Calculated properties

compound	space group	case	method	Seebeck coefficient S at T = 900 K and doping concentration 1e+18 cm⁻³ [μV K⁻¹]	Seebeck coefficient S at T = 900 K and doping concentration 1e+19 cm⁻³ [μV K⁻¹]	Seebeck coefficient S at T = 900 K and doping concentration 1e+20 cm⁻³ [μV K⁻¹]	Seebeck coefficient S at T = 900 K and doping concentration 1e+21 cm⁻³ [μV K⁻¹]
Al₆Ge₅	R-3c	holes	HSE06 + SOC	108	418	262	139